First-principles data

compound & space group & theory & remark & result \\
\hline
SrIrPdAl$_{2}$ & P4/nmm, No. 129 & r²SCAN & - & convex hull distance ΔE$_{hull}$ 40 meV per atom; cohesive energy of the solid 4.83 eV/atom; DOS at the Fermi level 0.46 per eV per atom; Sommerfeld parameter γ from the bare DOS at E$_{F}$ 5.45 mJ/(mol K²); theoretical density 7.54 g/cc; heat of formation with spin-orbit effects included -0.771 eV/atom \\
Pt$_{5}$Ge$_{2}$ & P4/mmm, No. 123 & r²SCAN & - & convex hull distance ΔE$_{hull}$ 59 meV per atom; cohesive energy of the solid 5.47 eV/atom; DOS at the Fermi level 0.13 per eV per atom; Sommerfeld parameter γ from the bare DOS at E$_{F}$ 2.10 mJ/(mol K²); theoretical density 16.86 g/cc; heat of formation with spin-orbit effects included -0.262 eV/atom \\
YbPSe$_{4}$ & P$\bar{1}$, No. 2 & r²SCAN+rVV10 & - & convex hull distance ΔE$_{hull}$ 14 meV per atom; cohesive energy of the solid 3.61 eV/atom; DOS at the Fermi level 0.49 per eV per atom; Sommerfeld parameter γ from the bare DOS at E$_{F}$ 7.02 mJ/(mol K²); theoretical density 5.51 g/cc; heat of formation with spin-orbit effects included -0.858 eV/atom \\
La$_{2}$SnAs$_{4}$ & P$\bar{4}$m2, No. 115 & r²SCAN+rVV10 & - & convex hull distance ΔE$_{hull}$ 121 meV per atom; cohesive energy of the solid 4.42 eV/atom; DOS at the Fermi level 0.25 per eV per atom; Sommerfeld parameter γ from the bare DOS at E$_{F}$ 4.13 mJ/(mol K²); theoretical density 6.34 g/cc; heat of formation with spin-orbit effects included -0.967 eV/atom \\
Mg2Pd4Pt3 & C2/m & r²SCAN & - & convex hull distance ΔE$_{hull}$ 36 meV per atom; cohesive energy of the solid 4.55 eV/atom; DOS at the Fermi level 0.82 per eV per atom; Sommerfeld parameter γ from the bare DOS at E$_{F}$ 17.46 mJ/(mol K²); theoretical density 12.83 g/cc; heat of formation with spin-orbit effects included -0.448 eV/atom \\
Ba$_{2}$SrLaO$_{4}$ & P2/m, No. 10 & r²SCAN & - & convex hull distance ΔE$_{hull}$ 41 meV per atom; cohesive energy of the solid 5.54 eV/atom; DOS at the Fermi level 0.23 per eV per atom; Sommerfeld parameter γ from the bare DOS at E$_{F}$ 4.40 mJ/(mol K²); theoretical density 6.19 g/cc \\
V$_{2}$Ir$_{3}$Pt$_{3}$ & Pm, No. 6 & r²SCAN & - & convex hull distance ΔE$_{hull}$ 71 meV per atom; cohesive energy of the solid 6.44 eV/atom; DOS at the Fermi level 0.69 per eV per atom; Sommerfeld parameter γ from the bare DOS at E$_{F}$ 13.04 mJ/(mol K²); theoretical density 18.49 g/cc; heat of formation with spin-orbit effects included -0.462 eV/atom \\
Ca$_{2}$Cu$_{4}$InSn$_{3}$ & P$\bar{4}$m2, No. 115 & r²SCAN & - & convex hull distance ΔE$_{hull}$ 28 meV per atom; cohesive energy of the solid 3.51 eV/atom; DOS at the Fermi level 0.37 per eV per atom; Sommerfeld parameter γ from the bare DOS at E$_{F}$ 8.7 mJ/(mol K²); theoretical density 6.42 g/cc; heat of formation with spin-orbit effects included -0.315 eV/atom \\
BaMg$_{6}$Sn$_{6}$ & Immm, No. 71 & r²SCAN & - & convex hull distance ΔE$_{hull}$ 138 meV per atom; cohesive energy of the solid 2.66 eV/atom; DOS at the Fermi level 0.45 per eV per atom; Sommerfeld parameter γ from the bare DOS at E$_{F}$ 13.9 mJ/(mol K²); theoretical density 4.94 g/cc; heat of formation with spin-orbit effects included -0.208 eV/atom \\
Y$_{4}$ZnBi & F$\bar{4}$3m, No. 216 & r²SCAN & - & convex hull distance ΔE$_{hull}$ 79 meV per atom; cohesive energy of the solid 3.82 eV/atom; DOS at the Fermi level 0.48 per eV per atom; Sommerfeld parameter γ from the bare DOS at E$_{F}$ 6.78 mJ/(mol K²); theoretical density 6.06 g/cc; heat of formation with spin-orbit effects included -0.438 eV/atom \\
Sr$_{2}$NiPd$_{3}$Sn$_{4}$ & P$\bar{4}$m2, No. 115 & r²SCAN & - & convex hull distance ΔE$_{hull}$ 18 meV per atom; cohesive energy of the solid 4.01 eV/atom; DOS at the Fermi level 0.49 per eV per atom; Sommerfeld parameter γ from the bare DOS at E$_{F}$ 11.6 mJ/(mol K²); theoretical density 7.51 g/cc; heat of formation with spin-orbit effects included -0.646 eV/atom \\
Sc$_{3}$Se$_{2}$S & Immm, No. 71 & r²SCAN & - & convex hull distance ΔE$_{hull}$ 47 meV per atom; cohesive energy of the solid 5.26 eV/atom; DOS at the Fermi level 0.50 per eV per atom; Sommerfeld parameter γ from the bare DOS at E$_{F}$ 7.02 mJ/(mol K²); theoretical density 4.60 g/cc \\
NbW$_{7}$ & P4/mmm, No. 123 & r²SCAN & - & convex hull distance ΔE$_{hull}$ 2 meV per atom; cohesive energy of the solid 7.81 eV/atom; DOS at the Fermi level 0.32 per eV per atom; Sommerfeld parameter γ from the bare DOS at E$_{F}$ 6.00 mJ/(mol K²); theoretical density 17.77 g/cc; heat of formation with spin-orbit effects included -0.030 eV/atom \\
YMnCoC$_{2}$ & I$\bar{4}$m2, No. 119 & r²SCAN & - & convex hull distance ΔE$_{hull}$ 202 meV per atom; cohesive energy of the solid 5.61 eV/atom; DOS at the Fermi level 0.45 per eV per atom; Sommerfeld parameter γ from the bare DOS at E$_{F}$ 5.25 mJ/(mol K²); theoretical density 6.59 g/cc \\
Ca3AgC & P-1 & r²SCAN & - & convex hull distance ΔE$_{hull}$ 102 meV per atom; cohesive energy of the solid 3.48 eV/atom; DOS at the Fermi level 0.69 per eV per atom; Sommerfeld parameter γ from the bare DOS at E$_{F}$ 8.10 mJ/(mol K²); theoretical density 2.87 g/cc \\
La$_{6}$CoIr$_{2}$Pt & R3, No. 146 & r²SCAN & - & convex hull distance ΔE$_{hull}$ 93 meV per atom; cohesive energy of the solid 5.42 eV/atom; DOS at the Fermi level 0.67 per eV per atom; Sommerfeld parameter γ from the bare DOS at E$_{F}$ 15.9 mJ/(mol K²); theoretical density 8.25 g/cc; heat of formation with spin-orbit effects included -0.565 eV/atom \\
Mg$_{4}$Ag$_{2}$In$_{5}$ & P2/m, No. 10 & r²SCAN & - & convex hull distance ΔE$_{hull}$ 0.0 meV per atom; cohesive energy of the solid 2.37 eV/atom; DOS at the Fermi level 0.31 per eV per atom; Sommerfeld parameter γ from the bare DOS at E$_{F}$ 7.9 mJ/(mol K²); theoretical density 6.13 g/cc \\
Sr2Zn5Sn3 & P4mm & r²SCAN & - & convex hull distance ΔE$_{hull}$ 41 meV per atom; cohesive energy of the solid 2.44 eV/atom; DOS at the Fermi level 0.25 per eV per atom; Sommerfeld parameter γ from the bare DOS at E$_{F}$ 5.9 mJ/(mol K²); theoretical density 6.13 g/cc; heat of formation with spin-orbit effects included -0.368 eV/atom \\
La3YIr2 & C2/m & r²SCAN & - & convex hull distance ΔE$_{hull}$ 21 meV per atom; cohesive energy of the solid 5.71 eV/atom; DOS at the Fermi level 0.79 per eV per atom; Sommerfeld parameter γ from the bare DOS at E$_{F}$ 11.10 mJ/(mol K²); theoretical density 7.86 g/cc; heat of formation with spin-orbit effects included -0.667 eV/atom \\
Ho5Ir3 & P63/mcm & r²SCAN & 4f levels left out & convex hull distance ΔE$_{hull}$ 47 meV per atom; DOS at the Fermi level 0.54 per eV per atom; Sommerfeld parameter γ from the bare DOS at E$_{F}$ 10.24 mJ/(mol K²); theoretical density 12.86 g/cc; heat of formation with spin-orbit effects included -0.894 eV/atom \\
MgGaAl$_{2}$ & P4/mmm, No. 123 & r²SCAN & - & convex hull distance ΔE$_{hull}$ 86 meV per atom; cohesive energy of the solid 2.94 eV/atom; DOS at the Fermi level 0.31 per eV per atom; Sommerfeld parameter γ from the bare DOS at E$_{F}$ 2.96 mJ/(mol K²); theoretical density 3.57 g/cc \\
MgCu5Ge2 & P4/mmm & r²SCAN & - & convex hull distance ΔE$_{hull}$ 109 meV per atom; cohesive energy of the solid 3.59 eV/atom; DOS at the Fermi level 0.21 per eV per atom; Sommerfeld parameter γ from the bare DOS at E$_{F}$ 3.92 mJ/(mol K²); theoretical density 7.61 g/cc \\
Pd$_{4}$PtCu$_{5}$ & P4/mmm, No. 123 & r²SCAN & - & convex hull distance ΔE$_{hull}$ 10 meV per atom; cohesive energy of the solid 4.28 eV/atom; DOS at the Fermi level 0.68 per eV per atom; Sommerfeld parameter γ from the bare DOS at E$_{F}$ 16.0 mJ/(mol K²); theoretical density 11.76 g/cc; heat of formation with spin-orbit effects included -0.123 eV/atom \\
SrLaPd$_{2}$As$_{2}$ & P$\bar{3}$m1, No. 164 & r²SCAN & - & convex hull distance ΔE$_{hull}$ 0.0 meV per atom; cohesive energy of the solid 4.54 eV/atom; DOS at the Fermi level 0.24 per eV per atom; Sommerfeld parameter γ from the bare DOS at E$_{F}$ 3.42 mJ/(mol K²); theoretical density 7.06 g/cc \\